| crystal | space group | system | functional | share of the lattice thermal conductivity that is tunnelling between modes at 300 K by the Boltzmann equation in HSE06, with one element's mass changed [%] | share of the heat-carrying phonons' scattering that is by four-phonon collisions at 300 K by the Boltzmann equation in HSE06, with one element's mass changed [%] | free path beyond which half of the heat is carried at 300 K by the Boltzmann equation in HSE06, with one element's mass changed [nm] | lattice thermal conductivity along a at 300 K by the Boltzmann equation in HSE06, with one element's mass changed [W/(m K)] | lattice thermal conductivity along b at 300 K by the Boltzmann equation in HSE06, with one element's mass changed [W/(m K)] | lattice thermal conductivity along c at 300 K by the Boltzmann equation in HSE06, with one element's mass changed [W/(m K)] |
|---|---|---|---|---|---|---|---|---|---|
| magnesium zinc oxide (MgZn4O5) | #36 | temperature: 300, mass of: Mg, mass: 65.4 | Boltzmann equation in the hybrid HSE06, with Mg's mass set to 65.4 | 2.05 | 9.9 | 187.3 | 37.16 | 42.94 | 49.46 |